Calculations on Be2MnN2 [P-3m1] with r2SCAN yield a unit cell volume (5 atoms) of 39.70 Å³.